{"formula": "K3Ta2AsSe11", "sg": "No. 9", "xc": "r2SCAN+rVV10", "volume of the conventional unit cell (68 atoms) [Å³]": 1877}
{"formula": "CsRb3Pd2Bi2As2", "sg": "No. 38", "xc": "PBE", "cell volume [Å³]": 731.8, "number of formula units Z": 2, "volume per atom [Å³]": 36.59}
{"formula": "D022 TaPd3", "xc": "r2SCAN+SOC", "unit-cell volume [Å³]": 121.4, "number of formula units Z": 2}
{"formula": "Pt2S2SeTe", "sg": "No. 8", "xc": "LDA", "conventional cell volume [Å³]": 229.2, "number of formula units Z": 2}
{"formula": "InAl5Sb6", "sg": "No. 156", "xc": "PET-OMat-S (machine-learned potential)", "unit-cell volume [Å³]": 374.9, "number of formula units Z": 1}
{"formula": "ordered NbCu2Al0.5Ga0.5", "sg": "No. 123", "xc": "PET-OMAD-S (machine-learned potential)", "unit-cell volume (8 atoms) [Å³]": 109.2}
{"formula": "AgTe2Se", "sg": "No. 160", "xc": "r2SCAN+rVV10", "unit cell volume (hexagonal axes) [Å³]": 305.5, "number of atoms in the cell": 12}
{"formula": "HgZn2S2Se", "sg": "R3m", "xc": "Stillinger-Weber (force field)", "cell volume V (hexagonal axes, Z = 3) [Å³]": 401.9}
{"formula": "TiNb2", "sg": "I4/mmm", "xc": "PET-MAD-S 1.6 (machine-learned potential)", "volume of the unit cell [Å³]": 107.2, "number of formula units Z": 2}
{"formula": "LaYPd2", "sg": "No. 38", "xc": "r2SCAN+SOC", "volume of the unit cell [Å³]": 191.5, "number of formula units Z": 2, "volume per atom [Å³]": 23.94}
{"formula": "Hf", "sg": "No. 223", "xc": "PBEsol", "volume of the unit cell (8 atoms) [Å³]": 171.0}
{"formula": "Pr2Mn3CoGe4", "sg": "No. 115", "xc": "PBEsol", "cell volume (Z = 1) [Å³]": 169.0}
{"formula": "CoFeN2", "sg": "No. 115", "xc": "PET-OMat-S (machine-learned potential)", "volume of the conventional unit cell [Å³]": 38.05, "number of formula units Z": 1}
{"formula": "RbK2I3", "sg": "No. 71", "xc": "PBEsol", "unit cell volume [Å³]": 538.5, "number of atoms in the cell": 12}
{"formula": "YInO3", "sg": "Pnma", "xc": "r2SCAN+D3(BJ)", "volume of the conventional unit cell [Å³]": 256.2, "number of atoms in the cell": 20}
{"formula": "CdIn2S4", "sg": "No. 87", "xc": "PBEsol", "cell volume [Å³]": 351.6, "number of formula units Z": 2}